* MAX-phase Ta2GaC: r2SCAN meta-GGA cell volume V (8 atoms) 113.3 Å³
* NbVSe4 (No. 187): r2SCAN+rVV10 cell volume 128.8 Å³, number of atoms in the cell 6
* Sr3HfGe2O9 (No. 164): r2SCAN meta-GGA unit cell volume (Z = 1) 178.5 Å³, volume per atom 11.90 Å³
* germanium disulfide (No. 14): HSE06 hybrid DFT unit cell volume (48 atoms) 1500 Å³, volume per atom 31.24 Å³
* calcium zirconate (No. 167): GGA-PBEsol unit-cell volume (hexagonal axes, Z = 6) 389.5 Å³, volume per atom 12.98 Å³
* ZrMoSi (No. 139): GGA-PBEsol unit cell volume 201.7 Å³, number of formula units Z 4
* Sn2Sb2O5 (Cmce): r2SCAN+rVV10 unit-cell volume (36 atoms) 656.6 Å³
* YAg2Sn2 (No. 139): r2SCAN meta-GGA unit-cell volume 233.5 Å³, number of atoms in the cell 10, volume per atom 23.35 Å³
* MoAlB3 (No. 63): r2SCAN meta-GGA unit cell volume (20 atoms) 181.6 Å³, volume per atom 9.080 Å³
* Sr4Au3Sn (No. 25): PET-OMat-S (machine-learned potential) conventional cell volume (Z = 1) 252.5 Å³
* Ge2C (No. 141): DFT-LDA unit-cell volume (12 atoms) 178.3 Å³
* Cu2Ga2STe3 (No. 5): MS1 unit cell volume 396.7 Å³, number of formula units Z 2
* Mn2V4O13 (No. 2): r2SCAN+U unit cell volume 355.5 Å³, number of atoms in the cell 19
* Ir2Ga2Sn (No. 54): r2SCAN meta-GGA unit cell volume (20 atoms) 331.4 Å³, volume per atom 16.57 Å³
* Cd3HgSe4 (No. 7): r2SCAN meta-GGA volume of the conventional unit cell (16 atoms) 466.1 Å³
* BaCaPtO3 (No. 12): GGA-PBEsol conventional cell volume (24 atoms) 361.9 Å³, volume per atom 15.08 Å³
* KBaScMoO6 (No. 216): r2SCAN meta-GGA unit cell volume (40 atoms) 529.6 Å³
* Ni2In-type SrF2 (P63/mmc): DFT-LDA volume of the unit cell (Z = 2) 77.97 Å³
* Pb3ZrTi2O9 (Pmm2): SevenNet-l3i5 (machine-learned potential) volume of the conventional unit cell (Z = 1) 217.2 Å³
* Ag3Cu3SnSb (No. 25): PET-OMAD-S (machine-learned potential) cell volume V (Z = 1) 131.1 Å³
* Sc2ZrIn (No. 123): HSE06 hybrid DFT cell volume V (Z = 1) 92.72 Å³
* Cs2KGaF6 (No. 225): r2SCAN-L volume of the unit cell (40 atoms) 722.1 Å³
* lithium metatitanate (No. 65): GGA-PBEsol cell volume (12 atoms) 109.6 Å³
* manganese(III) fluoride (No. 74): r2SCAN+U volume of the conventional unit cell 220.8 Å³, number of atoms in the cell 16
* LiMnVF6 (No. 163): GGA-PBE volume of the conventional unit cell (18 atoms) 211.9 Å³
* Nb3VCo2Si4 (No. 5): r2SCAN meta-GGA unit-cell volume (20 atoms) 273.1 Å³
* ScAlN2 (No. 59): GGA-PBEsol cell volume 78.36 Å³, number of atoms in the cell 8
* chalcopyrite zinc silicon phosphide: GGA-PBE unit cell volume (Z = 4) 309.4 Å³
* WMoS2Se2 (Pm): MACE-MPA-0+D3(BJ) (machine-learned potential) volume of the conventional unit cell 226.9 Å³, number of atoms in the cell 12
* LiPd2Pb (No. 225): rSCAN conventional cell volume 267.3 Å³, number of atoms in the cell 16
* Cs2Sb (Pnma): B3LYP cell volume 1297 Å³, number of atoms in the cell 24
* AgAl (R-3m): GGA-PBE unit cell volume (hexagonal axes, 12 atoms) 204.5 Å³, volume per atom 17.04 Å³